DFT results

YAgSn (P63mc), (10-12) surface, ending in half a plane of Ag over Sn and 2 Y and, on the other side, ending in half a plane of Ag over Sn / DFT-r2SCAN / average surface formation energy: 1.15 J/m² / mean direction-averaged surface stress (tensile positive): 0.8 N/m
cubic ZrCo$_4$Pt intermetallic (F-43m) / DFT-r2SCAN / modulus of the Zr atomic spin moment with SO coupling: 0.34 μB / modulus of the Co atomic spin moment with SO coupling: 1.87 μB / modulus of the Pt atomic spin moment with SO coupling: 0.23 μB / total spin moment M$_{spin}$ with spin–orbit coupling (SOC): 6.71 μB per formula unit
triclinic C$_2$H$_5$KN$_3$O$_3$PS$_2$ (P-1), n-type conduction / HSE06 + SOC (remark: The electrons are so heavy that they may hop rather than move in bands, which the calculation assumes) / Seebeck coefficient (1e+18 cm⁻³ doping, 900 K): -751 μV/K / Seebeck coefficient (1e+19 cm⁻³ doping, 900 K): -552 μV/K / Seebeck coefficient (1e+20 cm⁻³ doping, 900 K): -353 μV/K / Seebeck coefficient (1e+21 cm⁻³ doping, 900 K): -152 μV/K
CoTeSe2 (P21/m), at 300 K / r²SCAN+rVV10 (remark: metallic, and in good metals electrons carry most of the heat; the lattice part leaves out scattering by electrons, so may be too high) / κ$_L$ along a: 1.3 W/mK / phonon thermal conductivity along b: 2.8 W/mK / κ$_{lat}$ (c axis): 0.60 W/mK
rhombohedral lanthanum nickel aluminum germanide LaNiAl$_4$Ge$_2$ (R-3m), biaxial ε$_∥$ = +1%, (0001) plane / DFT-PBEsol / near-Fermi-level density of states (DOS, window half-width ≈ 0.2 eV): 0.241 states/eV per atom / strain energy E$_s$: 2.212 meV/atom / average in-plane normal stress (+ tensile, − compressive): 1.812 GPa
ZnCrF5 (C2/c) / r²SCAN+U / energy above the hull (EAH): 48 meV/atom / density ρ: 4.15 g/cm^3
triclinic Mg$_4$Cd$_2$Te$_3$S$_3$ (P1) / DFT-r2SCAN / minimum optical phonon frequency ω$_{min}$ at the Γ point (imaginary modes negative): 40.26 cm⁻¹ / relative permittivity ε$_r$ (electronic contribution, averaged over directions): 5.066 / directionally averaged long-wavelength refractive index: 2.251
Ag2CdSnSe2S2 (Pm), (010) surface / r²SCAN+rVV10 / surface energy per unit area: 0.44 J/m²
hexagonal SrZnSn intermetallic (P6$_3$/mmc) / DFT-r2SCAN / ΔH$_f$: -0.62 eV per atom
tetragonal Mn$_2$Fe$_2$Co$_3$ intermetallic (I4/mmm) / MEAM (force field) (remark: without LO-TO splitting) / highest optical phonon frequency at Γ: 266 cm⁻¹
NbIrAl2 (P4/mmm) / DFT-r2SCAN / EFG tensor eigenvalue V$_{zz}$ for Nb: 6.72 ×10²¹ V/m² / asymmetry parameter of the electric field gradient at Nb: 0.00 / Nb NQCC (absolute value): 52.0 MHz / highest zero-field quadrupole resonance frequency of the Nb nuclei: 8.66 MHz / EFG tensor eigenvalue V$_{zz}$ for Al: -1.18 ×10²¹ V/m² / asymmetry parameter of the electric field gradient at Al: 0.00
orthorhombic magnesium lutetium oxide MgLu$_3$O (Pmmm), in the unit cell of MgSc$_3$O / rVV10 / near-Fermi-level density of states (DOS, window half-width ≈ 0.2 eV): 0.678 states/eV per atom
K2SiAs2 (Ibam), at 600 K / r²SCAN+rVV10 / Λ$_{median}$ of heat-carrying phonons: 8.2 nm / median group velocity v$_g$ of the heat carriers: 2.1 km s⁻¹ / median lifetime of the phonons responsible for heat conduction: 3.1 ps
tetragonal BeSiAs$_2$ (P-4m2) / DFT-HSE06 / atomic volume: 18.8 Å³ per atom
orthorhombic CaIrZnAl intermetallic (Amm2) / DFT-r2SCAN / width of the hyperbolic region: 0.00 eV / average interband dielectric loss factor ε″ over the 800–2500 nm band: 42
Li2Ga2SeTe3 (C2) / DFT-PBEsol / minimum optical phonon frequency ω$_{min}$ at the Γ point (imaginary modes negative): 47.81 cm⁻¹ / relative permittivity ε$_r$ (electronic contribution, averaged over directions): 7.326 / directionally averaged long-wavelength refractive index: 2.707